compound, symmetry, functional, bulk modulus [GPa]
rhombohedral BaMg₂(PO₄)₂, #148, r²SCAN, 77
Ti4NiSb2, I4/mcm, r²SCAN, 97
Ba8CuSi16, Pm, r²SCAN, 34
Au2AgAl, P4/mmm, r²SCAN, 131
orthorhombic Zr₃TiWMnGe₃, #71, r²SCAN, 138
tetragonal Cs₄U(SCN)₈, #85, r²SCAN+rVV10, 10
CuSn2As3, Cc, PET-OMAD-S (machine-learned potential), 60
rhombohedral Pb₂SSe, #160, rVV10, 36
tetragonal ScNbMnFe, #131, PET-OMat-S (machine-learned potential), 155
orthorhombic NiIr₂, #71, r²SCAN, 330
cubic WFe₃, #225, r²SCAN, 217
cubic MgHg₃Te₄, #215, r²SCAN+rVV10, 42
Cr3IrS6, R-3, r²SCAN, 86
CsYSe2, R-3m, r²SCAN, 38
Mg8Ir2Ga, C2/m, r²SCAN, 65
triclinic Rb₂Bi(ClO₄)₅, #2, r²SCAN, 15
orthorhombic HfFeSi₂, #71, r²SCAN, 151
rhombohedral Ni₃Ga₂S₂, #166, r²SCAN, 95
cubic LuNi₄Sn, #216, r²SCAN, 159
monoclinic Ca₂PtSi₂, #12, r²SCAN, 75
Lu6Cu23, Fm-3m, r²SCAN, 118
IrPt2Ag, Pmmm, vdW-DF-cx, 238
ScWO4, Cmmm, r²SCAN+U, 218
tetragonal EuZn₁₁, #141, r²SCAN, 86